We ran r2SCAN meta-GGA on Sc₃PdCu₂In₃ in P6̄2m, no. 189 and found that its elastic constant (C11) is 163 GPa, its elastic constant (C12) is 65.5 GPa, its elastic constant (C13) is 85.7 GPa, its elastic constant (C33) is 98.1 GPa and its elastic constant (C44) is 72.0 GPa.

We ran r2SCAN meta-GGA on Ba₂Ca₃Ag₂ in C2/m, no. 12 and found that its states at the Fermi level per eV per atom of its element (Ba 5d) is 1.01, its states at the Fermi level per eV per atom of its element (Ca 3d) is 0.48 and its states at the Fermi level per eV per atom of its element (Ag 4d) is 0.023.

We ran r2SCAN meta-GGA on Rh₃Pt₂Cu in C2/m, no. 12 and found that its sizes of spin moments (with spin-orbit coupling, Pt) is 0.16 μB and its net spin moment (with spin-orbit coupling) is 1.94 μB per formula unit.

When MgTa2O6 in P321 is calculated with r2SCAN meta-GGA, the hole mass (in the ab plane) is 9.3 m_e and the hole mass (along c) is 1.6 m_e.

When Sc₃Pt₂Sn₃ in P6̄2m, no. 189 is calculated with r2SCAN meta-GGA, the elastic constant (C11) is 174 GPa, the elastic constant (C12) is 83.2 GPa, the elastic constant (C13) is 77.1 GPa, the elastic constant (C33) is 121 GPa and the elastic constant (C44) is 62.8 GPa.

We ran HSE06 hybrid DFT on HgCd2O3 in R-3m and found that its calculated band gap is 1.3 eV.

When C12H6N2S4 in P21/c is calculated with r2SCAN + SOC, the valence spin splitting is 0.00 meV, the valence spin splitting coefficient α is 0.00 eV Å, the conduction spin splitting is 0.00 meV and the conduction spin splitting coefficient α is 0.00 eV Å.

We ran r2SCAN+rVV10 on amorphous Hf58Sr31Ta11 oxide (remark: a learned potential made the glass; this method failed its lab check; its conductivities tend to be low) and found that its Allen-Feldman thermal conductivity at 300 K is 0.707 W/(m K) and its thermal diffusivity at 300 K is 0.306 mm²/s.

When Ba2CrNbS6 in C2/m is calculated with r2SCAN and HSE06, the static dielectric constant is 44.

When Zn3TeO6 in C2/c is calculated with r2SCAN meta-GGA, the mean Bader charge (Zn) is 1.38 e, the mean Bader charge (Te) is 3.45 e and the mean Bader charge (O) is -1.26 e.

When RbKZn₂As₂ in P3̄m1, no. 164 is calculated with PET-OMat-S (machine-learned potential), the lowest optical phonon at the zone centre (negative if imaginary) is 43.16 cm⁻¹, the mean lattice thermal conductivity at 300 K is 2.719 W/(m K), the lattice thermal conductivity across the c axis at 300 K is 3.580 W/(m K), the lattice thermal conductivity along the c axis at 300 K is 0.996 W/(m K) and the mean lattice thermal conductivity at 300 K with a single isotope of each element is 2.762 W/(m K).

We ran r2SCAN meta-GGA on AuInS in P2₁/c, no. 14 (remark: without LO-TO splitting) and found that its highest zone-center phonon is 302 cm-1.